Calculations on CrAs<sub>2</sub> (space group Pnn2, #34) (under 5 GPa) with DFT-r2SCAN yield a net spin moment of 0.0 μB/atom.